First-principles data

At the r2SCAN level, CaTaO2N (Pmc21) (remark: signs depend on the cell's orientation) shows a r33 Pockels coefficient of 54.3 pm/V, a r23 Pockels coefficient of 13.8 pm/V, a r13 Pockels coefficient of 12.4 pm/V, a r42 Pockels coefficient of 8.58 pm/V and a r51 Pockels coefficient of 4.99 pm/V.